First-principles data

crystal & space group & method & result \\
\hline
Sc$_{2}$TiNi$_{9}$ & P4/mmm & r2SCAN & quadrupole coupling size (Ti) 1.89 MHz; highest NQR line (Ti) 0.406 MHz \\
Rb$_{2}$ScSi$_{4}$O$_{10}$F & I4/m & r2SCAN & quadrupole coupling size (Sc) 19.7 MHz; highest NQR line (Sc) 4.22 MHz; field gradient Vzz (Si) -3.40 ×10²¹ V/m²; field gradient's asymmetry (Si) 0.19 \\
Zr$_{2}$NbB$_{6}$ & P6/mmm & r2SCAN & quadrupole coupling size (Nb) 45.6 MHz; highest NQR line (Nb) 7.60 MHz; field gradient Vzz (B) -0.22 ×10²¹ V/m²; field gradient's asymmetry (B) 0.09; quadrupole coupling size (B) 0.216 MHz; highest NQR line (B) 0.108 MHz \\
Sc3Pd2Al3Si & P-62m & r2SCAN & quadrupole coupling size (Pd) 157 MHz; highest NQR line (Pd) 47.0 MHz; field gradient Vzz (Al) -2.49 ×10²¹ V/m²; field gradient's asymmetry (Al) 0.67; quadrupole coupling size (Al) 8.83 MHz; highest NQR line (Al) 2.47 MHz \\
RbKPb$_{2}$Bi$_{2}$ & Imm2 & r²SCAN+rVV10 & quadrupole coupling size (K) 0.609 MHz; highest NQR line (K) 0.318 MHz; field gradient Vzz (Pb) -31.3 ×10²¹ V/m²; field gradient's asymmetry (Pb) 0.55; field gradient Vzz (Bi) 55.4 ×10²¹ V/m²; field gradient's asymmetry (Bi) 0.47 \\
RbMgAuS$_{2}$ & Cmme & r²SCAN+rVV10 & quadrupole coupling size (Mg) 7.18 MHz; highest NQR line (Mg) 2.15 MHz; field gradient Vzz (S) 8.53 ×10²¹ V/m²; field gradient's asymmetry (S) 0.18; quadrupole coupling size (S) 14.3 MHz; highest NQR line (S) 7.20 MHz \\
MnRu$_{2}$Ir$_{5}$ & I4/mmm & r2SCAN & quadrupole coupling size (Ru) 10.2 MHz; highest NQR line (Ru) 3.07 MHz \\
HfTi$_{2}$Ir$_{2}$In$_{3}$ & Amm2 & r2SCAN & quadrupole coupling size (Ti) 30.3 MHz; highest NQR line (Ti) 6.41 MHz \\